formula  symmetry  theory  result
TiCr₅  No. 12  r2SCAN+rVV10  unit cell volume (12 atoms) 143.1 Å³
Ba₂AuP  No. 225  vdW-DF2  conventional cell volume 537.3 Å³; number of atoms in the cell 16
PtCo₂Al₆  No. 123  SevenNet-l3i5 (machine-learned potential)  cell volume (Z = 1) 141.6 Å³
TlMnCl₃  No. 62  r2SCAN+U  unit cell volume 505.4 Å³; number of atoms in the cell 20